First-principles data

GFN1-xTB (tight binding) run on Co3IrSi4 (R3) finished: unit-cell volume (hexagonal axes) = 296.7 Å³, number of formula units Z = 3, volume per atom = 12.36 Å³
AM05 run on TaNbO5 (Cm) finished: unit-cell volume = 241.3 Å³, number of formula units Z = 2, volume per atom = 17.24 Å³
SevenNet-0 (machine-learned potential) run on cadmium pyrotantalate (C2/m) finished: unit-cell volume (Z = 2) = 357.3 Å³, volume per atom = 16.24 Å³
GGA-PBEsol run on TaW2Mo (Fm-3m) finished: unit-cell volume (16 atoms) = 255.8 Å³, volume per atom = 15.99 Å³
MACE-MPA-0+D3(BJ) (machine-learned potential) run on Sb8S6TeSe5 (Pm) finished: unit-cell volume (20 atoms) = 524.1 Å³, volume per atom = 26.21 Å³
r²SCAN run on Mg5ZnO6 (P2/m) finished: unit-cell volume = 111.9 Å³, number of atoms in the cell = 12
WC run on SnGeSe4 (C2) finished: unit-cell volume (12 atoms) = 351.8 Å³
optB88-vdW run on La2Mo2C3 (C2/m) finished: unit-cell volume (14 atoms) = 233.8 Å³
r2SCAN+rVV10 run on GeSc2S2Te2 (Imm2) finished: unit-cell volume (Z = 2) = 346.6 Å³, volume per atom = 24.76 Å³
r²SCAN run on BaSrPd2 (Amm2) finished: unit-cell volume (8 atoms) = 231.1 Å³
r2SCAN+rVV10 run on HfCoGe2 (P4/nmm) finished: unit-cell volume (Z = 2) = 123.6 Å³
GGA-PBEsol run on Ti4AlAsN2 (P-6m2) finished: unit-cell volume = 101.9 Å³, number of atoms in the cell = 8
r2SCAN+D3(BJ) run on WMo3S6Se2 (Pmm2) finished: unit-cell volume (12 atoms) = 222.6 Å³, volume per atom = 18.55 Å³
SevenNet-0 (machine-learned potential) run on AlB2P2As (Imm2) finished: unit-cell volume = 178.9 Å³, number of formula units Z = 2
r2SCANh run on Ga3Al2As4Sb (R3m) finished: unit-cell volume (hexagonal axes) = 714.8 Å³, number of formula units Z = 3
r2SCAN+SOC run on SrCaMgS3 (C2/c) finished: unit-cell volume = 547.9 Å³, number of formula units Z = 4